| crystal | space group | system | theory | calculated energy band gap [eV] | experiment |
|---|---|---|---|---|---|
| NiSi | Pmmn | +1.12% shear strain between [001] and [010] | HSE06 | 0.00 | unstrained NiSi (Pnma): band gap 0 eV (metallic, no gap) |
| orthorhombic P | Imma, no. 74 | - | HSE06 | 0.00 | P (black phosphorus, Cmce): band gap 0.3 eV (direct) |
| orthorhombic Ti4IrN2 | Cmcm, no. 63 | - | r2SCAN | 0.00 | - |
| tetragonal Ba2MnSe2F2 | P-4m2, no. 115 | - | r2SCAN | 2.41 | - |
| orthorhombic HfCr2 | Cmcm, no. 63 | - | r2SCAN | 0.00 | - |
| K2W2O7 | P21/c | - | r²SCANh | 3.70 | - |
| monoclinic Pb3Zn2STe4 | Cm, no. 8 | - | PBEsol | 0.59 | - |
| K2S2 | P63/mmc | - | HSE06 | 2.74 | - |
| monoclinic SiO2 | P21/c, no. 14 | -0.75% biaxial strain parallel to (100) | r2SCAN | 6.40 | unstrained SiO2 (phase not stated): band gap 9.0 eV (indirect) |
| tetragonal CsSrBi | P4/nmm, no. 129 | at a pressure of 3 GPa | HSE06 | 1.72 | - |
| Ba3Ga3TaSi2O14 | P321 | - | r2SCAN | 4.51 | - |
| SrMg2Cu2Sn2 | R-3m | - | HSE06 | 0.00 | - |
| TiPdSi | Pnma | - | vdW-DF3-opt1 | 0.00 | - |
| monoclinic C8H12ClNO2 | Cc, no. 9 | - | HSE06 | 4.12 | - |
| RbNa3Ag2Bi2 | Pm | - | HSE06 | 0.65 | - |
| tetragonal zircon BiVO4 | I41/amd, no. 141 | (1 0 0) face, slab thickness = 3.7 Å | r2SCAN | 3.68 | - |
| trigonal Pd4CuIn5 | P3m1, no. 156 | - | LDA | 0.00 | - |
| orthorhombic CsKAs2P | Fmmm, no. 69 | - | HSE06 | 0.94 | - |
| monoclinic GdTaO4 | P2/c, no. 13 | - | r²SCAN+rVV10 | 4.50 | - |
| monoclinic Ca2Ag2US6 | C2/m, no. 12 | - | HSE06 | 1.60 | - |
| tetragonal BiOS | I4/mmm, no. 139 | - | GW (G0W0 from r²SCAN) | 1.15 | - |
| hexagonal Y4BiN3 | P63/mmc, no. 194 | - | HSE06 | 0.00 | - |
| rhombohedral CsAtF2 | R-3m, no. 166 | - | HSE06 | 3.24 | - |
| orthorhombic AgPtScO4 | Imma, no. 74 | - | r2SCAN | 1.29 | - |